DFT results

| crystal | space group | functional | calculated E$_{g}$ (with SOC) [eV] |
|---|---|---|---|
| ScInSn$_{2}$ | P4/mmm | r2SCAN | 0.00 |
| La$_{3}$YBi$_{4}$ | Cmmm | HSE06 | 0.00 |
| Co$_{4}$Pt | I4/m | r2SCAN | 0.00 |
| NbPd$_{9}$Sn$_{2}$ | P4/mmm | r2SCAN | 0.00 |
| La$_{5}$Ir$_{2}$Ge | I4/mcm | r2SCAN | 0.00 |
| Ti$_{2}$TlC | P6$_{3}$/mmc | r2SCAN | 0.00 |
| SrTaIr | P4/nmm | r2SCAN | 0.00 |
| ScTa$_{2}$Co$_{9}$ | R$\bar{3}$m | r2SCAN | 0.00 |
| Ir2ZrAl | P4/mmm | r2SCAN | 0.00 |
| In$_{2}$Sn$_{2}$S$_{3}$ | C2/c | HSE06 | 0.00 |
| LaPtAg | Cmcm | r2SCAN | 0.00 |
| HfGeTe | P4/nmm | HSE06 | 0.00 |